DFT results

We ran HSE06 on SrCaPd2CuGe3 [P1] and found that its unit-cell volume (16 atoms) is 328.1 Å³.
When cubic aluminum antimonide is calculated with PET-OMat-S (machine-learned potential), the unit-cell volume (8 atoms) is 241.8 Å³.
We ran SevenNet-0 (machine-learned potential) on intermetallic Ti3Ir2Pd [P4/mmm] and found that its unit-cell volume (6 atoms) is 93.02 Å³.
When indium [I4/mmm] is calculated with r2SCAN, the unit-cell volume is 52.57 Å³ and the number of atoms in the cell is 2.
We ran GFN1-xTB (tight binding) on GeSi2 [P3m1] and found that its unit-cell volume is 272.3 Å³ and its number of formula units Z is 4.
We ran r2SCAN on intermetallic Cs5Au5HgBi4 [P2/m] and found that its unit-cell volume is 637.6 Å³, its number of atoms in the cell is 15 and its volume per atom is 42.51 Å³.
We ran r2SCAN on InAl5N4Sb2 [R3] and found that its unit-cell volume (hexagonal axes, 36 atoms) is 637.9 Å³.
We ran r2SCAN+rVV10 on silver mercury chloride (AgHgCl4) [P21/c] and found that its unit-cell volume is 299.9 Å³ and its number of formula units Z is 2.
We ran r2SCAN+D3(BJ) on zirconium titanium selenide (ZrTi2Se6) [C2/m] and found that its unit-cell volume (18 atoms) is 427.8 Å³ and its volume per atom is 23.76 Å³.
When Ca4PrO(BO3)3 [Cm] is calculated with r2SCAN+D3, the unit-cell volume is 456.8 Å³ and the number of atoms in the cell is 36.
We ran PET-MAD-S 1.6 (machine-learned potential) on intermetallic Cu7Cd [Fm-3m] and found that its unit-cell volume is 402.9 Å³ and its number of formula units Z is 4.
When Pd8SeS [P-4] is calculated with PBEsol, the unit-cell volume (10 atoms) is 148.9 Å³.
When CsCl-type TmCd [Pm-3m] is calculated with RPBE, the unit-cell volume (Z = 1) is 52.50 Å³ and the volume per atom is 26.25 Å³.
We ran GFN1-xTB (tight binding) on silver cadmium carbide (AgCdC12) [P6/mmm] and found that its unit-cell volume is 205.6 Å³ and its number of atoms in the cell is 14.
We ran GFN1-xTB (tight binding) on SnSi2 [P3m1] and found that its unit-cell volume is 301.8 Å³ and its number of atoms in the cell is 12.
We ran PBE+D3(BJ) on Ca2H2ClBr [P4mm] and found that its unit-cell volume is 105.2 Å³, its number of formula units Z is 1 and its volume per atom is 17.53 Å³.
We ran r2SCAN on intermetallic Mg2ScZn [I4/mmm] and found that its unit-cell volume is 323.3 Å³ and its number of atoms in the cell is 16.
We ran r2SCAN on La6Mg5Sn [Cmmm] and found that its unit-cell volume (Z = 2) is 752.2 Å³ and its volume per atom is 31.34 Å³.
We ran r2SCAN on yttrium vanadium boride (YVB4) [Cmmm] and found that its unit-cell volume is 240.0 Å³, its number of atoms in the cell is 24 and its volume per atom is 10.00 Å³.
We ran r2SCAN on Sr4AgHgSnSb [P4/mmm] and found that its unit-cell volume (Z = 1) is 254.5 Å³.
When intermetallic FeGa2Al6 [P-62m] is calculated with r2SCAN, the unit-cell volume (9 atoms) is 138.2 Å³ and the volume per atom is 15.36 Å³.
We ran r2SCAN+rVV10 on Rb2(OH)Cl [P21/m] and found that its unit-cell volume is 233.4 Å³ and its number of formula units Z is 2.
We ran HSE06 on potassium yttrium sulfide (KYS2) [R3m] and found that its unit-cell volume (hexagonal axes, 12 atoms) is 313.2 Å³.
We ran EAM (force field) on CoNi5Al9 [R3] and found that its unit-cell volume (hexagonal axes, Z = 3) is 706.0 Å³.
We ran r2SCAN on magnesium palladium gold hydride (Mg3Pd2AuH3) [P4/mmm] and found that its unit-cell volume is 108.5 Å³ and its number of formula units Z is 1.
We ran r2SCAN+D3(BJ) on NbS2H [R3m] and found that its unit-cell volume (hexagonal axes) is 179.7 Å³, its number of formula units Z is 3 and its volume per atom is 14.97 Å³.
When trititanium pentoxide [C2/m] is calculated with r2SCAN, the unit-cell volume is 346.9 Å³ and the number of formula units Z is 4.
When In3AlNSb3 [Amm2] is calculated with HSE06, the unit-cell volume (Z = 2) is 446.6 Å³ and the volume per atom is 27.91 Å³.
When hafnium niobium gallium nitride (HfNb3Ga2N2) [P3m1] is calculated with SevenNet-0 (machine-learned potential), the unit-cell volume (Z = 1) is 118.4 Å³ and the volume per atom is 14.80 Å³.
We ran SevenNet-0 (machine-learned potential) on yttrium scandium indium nitride (Y2ScInN4) [Pmmm] and found that its unit-cell volume is 109.6 Å³ and its number of atoms in the cell is 8.
When intermetallic MnPd2 [Immm] is calculated with MACE-MPA-0 (machine-learned potential) (remark: not the ground state), the unit-cell volume is 92.27 Å³ and the number of atoms in the cell is 6.
We ran r2SCANh on LaBiOSe2 [P4/nmm] and found that its unit-cell volume is 252.0 Å³ and its number of atoms in the cell is 10.